formula & symmetry & case & theory & remark & electron band mass [mₑ] \\
\hline
ordered Zr$_{0.5}$Ti$_{0.5}$O$_{2}$ & #113 & - & PBEsol & doubtful & 1.18 \\
BaGa$_{2}$O$_{4}$ (barium gallate) & #173 & - & r2SCAN & - & 0.39 \\
Tl$_{2}$SrCr$_{2}$O$_{8}$ & #166 & - & r2SCAN & - & 5.20 \\
LaCu3S3 & P-31m & - & r2SCAN & - & 0.94 \\
Li$_{3}$Ni$_{4}$O$_{8}$ & #12 & - & r2SCAN+U & - & 2.80 \\
Na$_{2}$ThP$_{2}$ & #164 & - & PBEsol & - & 0.55 \\
InGeTe$_{3}$ & #148 & - & rev-vdW-DF2 & doubtful: the gap is so narrow that the bands may be inverted & 0.07 \\
BiIrBr6 & C2 & - & r2SCAN+rVV10 & - & 1.50 \\
In3Al2As5 & Imm2 & - & r2SCAN & - & 0.07 \\
SrHfNb2O8 & P-3m1 & - & AM05+U & - & 0.96 \\
ordered RbI$_{0.5}$Br$_{1.5}$ & #137 & - & r2SCAN+rVV10 & - & 0.51 \\
NiZnC$_{4}$N$_{4}$ & #132 & - & PBEsol & - & 1.88 \\
Zr$_{2}$FeNiSb$_{2}$ & #160 & - & r2SCAN & - & 1.20 \\
LaAlS3 & Pna21 & - & r2SCAN & - & 2.00 \\
BaNiCo$_{2}$Cl$_{8}$ & #147 & - & r2SCAN+U & - & 14.00 \\
ZnScTlSSe$_{3}$ & #1 & - & LDA & - & 0.44 \\
BeCdHgTe$_{3}$ & #156 & - & rMGGAC & - & 0.16 \\
Al$_{4}$N$_{3}$P & #8 & - & r2SCAN+D3(BJ)-ATM & - & 0.29 \\
C10H22Cl4Se2Sn & C2/c & at 1 GPa & TM & doubtful & 4.26 \\
Ag$_{3}$TlTiS$_{4}$ & #215 & - & vdW-DF-cx & - & 1.11 \\
NaTlIn$_{2}$I$_{4}$ & #10 & - & r2SCAN+rVV10 & - & 0.31 \\
K$_{2}$NbCl$_{6}$ (potassium hexachloroniobate(IV)) & #128 & - & r2SCAN+rVV10 & - & 3.00 \\
C4H8N10S8 & P-1 & - & r2SCAN+D4 & doubtful & 1.97 \\
stannite CuZn$_{2}$GaSe$_{4}$ & #121 & - & HSE06 with spin-orbit coupling where it matters, over all directions & - & 0.14 \\